HSE06 run on Tl2ZnSiSe4 (I-42m, tetragonal) finished: total moment μ_tot = 0.00 μB per formula unit
r2SCAN run on Ti6CrRh5 (Cmmm) finished: total moment μ_tot = 0.00 μB per formula unit
r²SCAN+rVV10 run on KLiNp2Cl8 (P-1) finished: magnetic moment per formula unit = 8.00 μB
r2SCAN run on Zr2Ti3Sb4Te (P-3m1, trigonal) finished: total magnetic moment = 0.00 μB per formula unit
r2SCAN run on AgCO2N3 (Pbcm, orthorhombic) finished: net magnetic moment = 0.00 μB per formula unit
LDA run on Pd3Bi2 (P-6m2) finished: total magnetic moment per formula unit = 0.00 μB
r2SCAN run on BiNiIO6 (P-31c) finished: magnetic moment = 0.00 μB per formula unit
r2SCAN run on intermetallic MoAu5 (C2/m, monoclinic) (remark: another spin order may be lower) finished: magnetic moment = 1.30 μB per formula unit
r2SCAN run on CsFeO(SO4) (P21) finished: magnetic moment per formula unit = 0.00 μB
r2SCAN run on Sn6Ge (C2/c) finished: total spin moment = 0.00 μB per formula unit
r2SCAN run on barium palladium antimonide (BaPd3Sb5) (P6/mmm, hexagonal) finished: magnetic moment = 0.00 μB/formula unit
r2SCAN run on intermetallic Rh4Pd2Be5 (I4/mmm, tetragonal) finished: magnetic moment = 0.00 μB/formula unit
r2SCAN run on Pb2ZnSeF4 (Pmn2_1, orthorhombic) finished: total magnetic moment = 0.00 μB/formula unit
PBE run on intermetallic Lu2MnGa8 (P4/mmm, tetragonal) finished: net magnetic moment = 0.00 μB/formula unit
r2SCAN run on Nb2AlC MAX phase (P6_3/mmc, hexagonal) finished: total moment μ_tot = 0.00 μB per formula unit
WC run on intermetallic InMnRh2 (P4/mmm, tetragonal) finished: net magnetic moment = 4.23 μB/formula unit